First-principles data

At the DFT (PBEsol) level, tetragonal GaY3Zn2 (P4/mmm, tetragonal) shows a (ρλ)_ab of 14.38 10⁻¹⁶ Ω m², a ρ_0 × λ (∥ c) of 20.40 10⁻¹⁶ Ω m², a VRH Poisson's ratio of 0.271, a longitudinal sound velocity v_l (polycrystalline) of 4.497 km/s, a polycrystalline shear wave velocity of 2.522 km/s and a θ_D from elastic constants of 298.8 K.
According to r2SCAN meta-GGA, rhombohedral Er3Pt4 (R-3, rhombohedral) has a 5d-projected local density of states at the Fermi level per eV per erbium atom of 0.36 and a 5d-projected local density of states at the Fermi level per eV per platinum atom of 0.11.
At the r2SCAN meta-GGA level, electron self-trapping in orthorhombic MgO6Pd2Pt (Cmmm, orthorhombic) (remark: no self-trapped carrier was found) shows a trapping energy of 0.00 eV.
According to HSE06 hybrid DFT, the N_Al defect in chalcopyrite Ga0.5Al0.5N has an ε(-/2-) − E_v of 4.07 eV and an E_c − ε(-/2-) of 0.16 eV.
According to rSCAN, Mo2Ru3 (P3m1) (at 12 GPa) has a theoretical energy gap of 0.00 eV.
According to r2SCAN meta-GGA, tetragonal As2F2OSr2Ti2 (I4/mmm, tetragonal) has a S11 + S12 at 0 K of 4.81 1/TPa, a S13 at 0 K of -2.13 1/TPa and a S33 at 0 K of 12.4 1/TPa.
According to r2SCAN meta-GGA, monoclinic AcLiO5U (C2/c, monoclinic) has an E_above_hull of 27 meV per atom, an E_coh of 6.38 eV atom⁻¹, a crystallographic density D_x of 7.62 g/cm^3 and a formation enthalpy with spin-orbit coupling of -3.317 eV atom⁻¹.
According to r2SCAN+rVV10, orthorhombic Ba3GeO (Pnma, orthorhombic) (at 300 K) has a phonon frequency below which 50% of the heat is carried of 33 1/cm and a phonon frequency below which 90% of the heat is carried of 211 1/cm.
Experiment gives O3W (P21/c) a refractive index of 2.3. At the TPSSh level, α-O3W (P4/ncc, tetragonal) (remark: doubtful: the cell's symmetry or starting geometry may have kept it from a lower structure) shows a threshold energy for strong absorption (10 per micrometer) of 2.607 eV, a reflectance (589 nm) of 23.50 %, a n(589 nm) of 2.881, an extinction coefficient at 589 nm of 0.021, a n(193 nm) of 1.158 and an extinction coefficient at 193 nm of 1.812.
At the r2SCAN meta-GGA level, a dilute Cu solute in C15 TaCo2 (Fd-3m) (remark: it replaces Ta) shows a dissolution energy at saturation of 0.09 eV and a volume change of the host lattice of -5.0 Å³ per solute atom.
At the r2SCAN+rVV10 level, a GaSb (110)/Cu3TaTe4 (110) stack shows an interface separation energy of 0.64 J/m^2, a minimum interfacial distance of 2.48 Å and an interface dipole potential step ΔV of 0.10 eV.
At the r2SCAN+rVV10 with HSE06 band edges level, TiN (100) on Nd2O2Te (103) (remark: this method failed a lab check: a barrier's change between two metals on one substrate; 4f levels left out) shows a barrier height Φ_Bn of 0.537 eV and a barrier height Φ_Bp of 1.64 eV.
At the r2SCAN meta-GGA level, CsGeF5 (Imma) shows a mean Bader effective charge Q_B of Cs of 0.96 e, a mean Bader effective charge Q_B of Ge of 2.80 e and a mean Bader effective charge Q_B of F of -0.75 e.
At the DFT (PBEsol) level, monoclinic Ga3In3P4Sb2 (Cm, monoclinic) shows a cell volume per atom of 25.3 Å³/atom.
At the r2SCAN shifted to the HSE06 gap with spin–orbit coupling level, monoclinic Br2CdI2Pb (C2/m, monoclinic) shows an energy at which direct absorption first reaches 1 per micrometre of 3.16 eV, a theoretical absorption threshold measured from the band-gap energy of 0.16 eV, an energy at which direct absorption first reaches 10 per micrometre of 3.42 eV, an optical absorption coefficient for vertical transitions at a wavelength of 589 nm of 0.00 per μm and an ideal PCE at 0.5 μm absorber thickness (direct transitions only) of 2.9 %.
At the HSE06 hybrid DFT level, rhombohedral Al3Bi3Ga2P2 (R3m, rhombohedral) shows a formation enthalpy of -0.16 eV atom⁻¹.